Calculations on SrTiPt2Al (space group I-4m2) with r²SCAN yield a permittivity at 633 nm (ε1) of 3.6 and a permittivity at 633 nm (ε2) of 17. Calculations on rhombohedral CaCoGa2 (space group R-3m, #166) with r²SCAN yield a permittivity at 633 nm (ε1) of -9.3 and a permittivity at 633 nm (ε2) of 12. Calculations on orthorhombic Hf3NiCu2 (space group Cmmm, #65) with r²SCAN yield a permittivity at 633 nm (ε1) of -2.2 and a permittivity at 633 nm (ε2) of 14. With r²SCAN, we obtain for Pd5Si3 (space group C2/c) a permittivity at 633 nm (ε1) of -3.0 and a permittivity at 633 nm (ε2) of 19. With r²SCAN, we obtain for RhPdCu3 (space group Cm) a permittivity at 633 nm (ε1) of -14 and a permittivity at 633 nm (ε2) of 21. Calculations on trigonal Mg2NbRh3 (space group P-3m1, #164) with r²SCAN yield a permittivity at 633 nm (ε1) of 6.6 and a permittivity at 633 nm (ε2) of 20. With r2SCAN+rVV10, we obtain for monoclinic Ni2IrTe6 (space group C2/m, #12) a permittivity at 633 nm (ε1) of -5.6 and a permittivity at 633 nm (ε2) of 21. Calculations on Ti4WIr5 (space group P4/mmm) with r²SCAN yield a permittivity at 633 nm (ε1) of 20 and a permittivity at 633 nm (ε2) of 29. With r²SCAN, we obtain for cubic Nb6CrGa (space group Pm-3, #200) a permittivity at 633 nm (ε1) of -9.5 and a permittivity at 633 nm (ε2) of 28. With r²SCAN, we obtain for tetragonal La2Y2Ag (space group I4/mmm, #139) a permittivity at 633 nm (ε1) of -3.8 and a permittivity at 633 nm (ε2) of 20. With r2SCAN+rVV10, we obtain for monoclinic Zn(NH3)2Cl (space group C2/c, #15) a permittivity at 633 nm (ε1) of 2.3 and a permittivity at 633 nm (ε2) of 0.17. With r²SCAN, we obtain for trigonal YScCu2Ga2 (space group P-3m1, #164) a permittivity at 633 nm (ε1) of -6.7 and a permittivity at 633 nm (ε2) of 13. Calculations on hexagonal Hf4AlGeC2 (space group P-6m2, #187) with r²SCAN yield a permittivity at 633 nm (ε1) of -2.8 and a permittivity at 633 nm (ε2) of 16. Calculations on orthorhombic FeNiAu (space group Imm2, #44) with r²SCAN yield a permittivity at 633 nm (ε1) of -9.8 and a permittivity at 633 nm (ε2) of 26. Calculations on SnSbAs (space group P3m1) with r2SCAN+rVV10 yield a permittivity at 633 nm (ε1) of -39 and a permittivity at 633 nm (ε2) of 15. Calculations on monoclinic Ba2MgAg6Zn (space group C2/m, #12) with r²SCAN yield a permittivity at 633 nm (ε1) of -13 and a permittivity at 633 nm (ε2) of 13. With r²SCAN, we obtain for hexagonal Sr3Ge5 (space group P-62m, #189) a permittivity at 633 nm (ε1) of 9.1 and a permittivity at 633 nm (ε2) of 21. With r²SCAN, we obtain for tetragonal Y2Pd5Cu2Zn (space group P4/mbm, #127) a permittivity at 633 nm (ε1) of -5.6 and a permittivity at 633 nm (ε2) of 23. With r²SCAN, we obtain for BaScPt2Zn (space group I-4m2) a permittivity at 633 nm (ε1) of -3.1 and a permittivity at 633 nm (ε2) of 13. Calculations on rhombohedral Ca2LaMg9 (space group R-3m, #166) with r²SCAN yield a permittivity at 633 nm (ε1) of -12 and a permittivity at 633 nm (ε2) of 11. Calculations on orthorhombic MgHfZn6 (space group Amm2, #38) with r²SCAN yield a permittivity at 633 nm (ε1) of -2.4 and a permittivity at 633 nm (ε2) of 29. With r²SCAN, we obtain for orthorhombic SrAu10Ga2 (space group Fmmm, #69) a permittivity at 633 nm (ε1) of -17 and a permittivity at 633 nm (ε2) of 17. With r²SCAN, we obtain for trigonal Ba3LaBi2O9 (space group P-3m1, #164) a permittivity at 633 nm (ε1) of 4.7 and a permittivity at 633 nm (ε2) of 1.5. With r²SCAN, we obtain for tetragonal Y2TiPt3Ge4 (space group P-4m2, #115) a permittivity at 633 nm (ε1) of 1.4 and a permittivity at 633 nm (ε2) of 18.